First-principles data

| Crystal | Symmetry | System | Method | Result |
|---|---|---|---|---|
| Pb₂LiKS₃ | Cm | - | r2SCAN meta-GGA | electron band mass 0.85 mₑ |
| SnZrSc₂B | P4/mmm | - | r2SCAN meta-GGA | mean Sc Bader volume 11.9 Å^3; mean Zr Bader volume 17.0 Å^3; mean Sn Bader volume 39.5 Å^3; mean B Bader volume 19.3 Å^3 |
| B2 AuMg | Pm-3m | +2.25% biaxial strain in the (001) plane, other dimensions held | HSE06 hybrid DFT | electronic density of states near the Fermi level (within about 0.2 eV) 0.255 states/eV per atom; Fermi-surface average of v_F 15.27 10⁵ m/s; elastic strain energy 10.00 meV/atom; mean in-plane normal stress in the tension-positive convention 3.929 GPa |
| MnCl6F2 | C2/m | - | r2SCAN+rVV10 | Drude plasma frequency 1.90 eV; rms band velocity at the Fermi level 2.68 ×10⁵ m/s; electrical resistivity times electron MFP 42.5 ×10⁻¹⁶ Ω m²; ω_p,min 0.20 eV; maximum Drude plasma frequency 3.20 eV; ρλ product along the best axis 15.5 ×10⁻¹⁶ Ω m² |